Calculated properties

[vdW-DF-cx] Bi2ClF5 (Cm): cell volume = 252.5 Å³, number of formula units Z = 2
[DFT-PBEsol] AlGaB3N5 (R3m): unit cell volume (hexagonal axes) = 234.8 Å³, number of formula units Z = 3
[DFT (r2SCAN)] LiHfSe2 (P3m1): volume of the conventional unit cell = 86.24 Å³, number of atoms in the cell = 4
[PET-MAD-S 1.6 (machine-learned potential)] TiPdAlAs (Pmn21): unit cell volume (Z = 2) = 136.2 Å³
[PET-OMAD-S (machine-learned potential)] GaHgIr2 (Pm-3m): unit cell volume = 243.8 Å³, number of atoms in the cell = 16
[MACE-MPA-0 (machine-learned potential)] Bi2InO4Br (P4/mmm): cell volume = 139.4 Å³, number of formula units Z = 1
[PET-OMAD-S (machine-learned potential)] SnAuPd (I4/mmm): unit-cell volume (Z = 4) = 221.3 Å³
[DFT (r2SCAN)] Cu2Ni (I4/mmm): unit cell volume (6 atoms) = 66.21 Å³
[DFT-PBE] scheelite SrWO4 (I41/a): unit cell volume (Z = 4) = 365.3 Å³, volume per atom = 15.22 Å³
[DFT (r2SCAN)] MnCuTl2S4 (Fddd): cell volume V (Z = 8) = 1553 Å³, volume per atom = 24.27 Å³
[optB86b-vdW] Mo3SiC4 (P-43m): volume of the unit cell = 97.76 Å³, number of atoms in the cell = 8, volume per atom = 12.22 Å³
[rMS-RPBEl] cubic perovskite MoBaO3: unit cell volume = 67.00 Å³, number of atoms in the cell = 5